{"compound": "NiPd2", "space_group": "C2/m", "method": "r²SCAN with spin–orbit coupling", "MCA constant [MJ/m³]": 0.47, "MCA energy [meV per magnetic atom]": 0.12, "magnetocrystalline anisotropy field μ₀H_A [T]": 2.6, "magnetic hardness parameter κ": 1.69, "upper bound on (BH)_max [kJ/m³]": 41, "spin magnetisation [T]": 0.45}
{"compound": "MnZn6", "space_group": "Fm-3m", "method": "r2SCAN", "maximum spin moment within an atomic sphere [Bohr magnetons]": 3.15}